Computed values

We ran r²SCAN+rVV10 on In5P3S3 [Pmm2] (at 300 K) and found that its median speed of heat-carrying phonons along the lowest-κ direction is 1.4 km s⁻¹ and its median phonon lifetime (heat-carrying modes, minimum-κ direction) is 36 ps. When CdSbS$_{2}$Cl [Pnma, no. 62] (300 K) is calculated with r2SCAN meta-GGA, the median speed of heat-carrying phonons along the lowest-κ direction is 1.4 km s⁻¹ and the median phonon lifetime (heat-carrying modes, minimum-κ direction) is 10 ps. We ran r2SCAN meta-GGA on lanthanum iron oxyarsenide (LaFeAsO) [P4/nmm, no. 129] (300 K) and found that its median v$_{g}$ of heat-carrying phonons along the κ$_{max}$ direction is 1.9 km s⁻¹ and its median phonon lifetime (heat-carrying modes, κ$_{max}$ direction) is 16 ps. We ran r²SCAN+rVV10 on AgIn5Te8 [P-42m] (at 300 K) and found that its median speed of heat-carrying phonons along the lowest-κ direction is 1.1 km s⁻¹ and its median phonon lifetime (heat-carrying modes, minimum-κ direction) is 37 ps. When BaSrCa$_{2}$Sb$_{2}$O [I4mm, no. 107] (600 K) is calculated with r²SCAN+rVV10, the median speed of heat-carrying phonons along the lowest-κ direction is 1.8 km s⁻¹ and the median phonon lifetime (heat-carrying modes, minimum-κ direction) is 15 ps. We ran r²SCAN+rVV10 on ScSiTe$_{3}$ [P$\bar{3}$1m, no. 162] (300 K) and found that its median speed of heat-carrying phonons along the lowest-κ direction is 1.0 km s⁻¹ and its median phonon lifetime (heat-carrying modes, minimum-κ direction) is 44 ps. When gadolinium bismuth oxide (Gd$_{3}$BiO$_{3}$) [C2/m, no. 12] (300 K) is calculated with r2SCAN meta-GGA, the median speed of heat-carrying phonons along the lowest-κ direction is 1.2 km s⁻¹ and the median phonon lifetime (heat-carrying modes, minimum-κ direction) is 11 ps. When NaHgPO4 [Cmcm] (at 300 K) is calculated with r2SCAN meta-GGA, the median v$_{g}$ of heat-carrying phonons along the κ$_{max}$ direction is 3.7 km s⁻¹ and the median phonon lifetime (heat-carrying modes, κ$_{max}$ direction) is 3.7 ps.